Simulation summary

Formula, Symmetry, Method, Remark, Magnetic moment per formula unit [μB]
Ba8Ca3Nb5O24, "I4/mmm, no. 139", r²SCAN, -, 1.00
CoMn2Ni12, "C2/m, no. 12", vdW-DF2, another spin order may be lower, 14.85
MgTe2Zn, "I-42d, no. 122", r²SCAN, -, 0.00
cubic Laves phase Rh2Sm, -, HSE06+D3, 4f moments left out, 0.00
O3RuSr, "Cm, no. 8", r²SCAN, -, 0.00
AlFeO6Sr2, "P4/mmm, no. 123", r²SCAN, -, 3.74
Pd3W4S14, P312, optB86b-vdW, -, 0.00
Ni2Se2Y7, "Imm2, no. 44", r²SCAN, -, 1.24
CoMnNi3Pt3, "P-4m2, no. 115", GGA-PBEsol, another spin order may be lower, 9.02
PdS6Ti3, "P31m, no. 157", r²SCAN, -, 0.00
HgPbPd2, "Fm-3m, no. 225", r²SCAN, -, 0.00
IrNi3, "R-3m, no. 166", GGA-PBE, -, 2.37
DyPdSn, "Pnma, no. 62", GGA-PBE, 4f moments left out, 0.00
PtSc2Sn, "P21/m, no. 11", r²SCAN, -, 0.00
Li2PbGeO4, I-42m, HSE06+D3, -, 0.00
Al2Ca5Ga, "I4/mcm, no. 140", r²SCAN, -, 0.2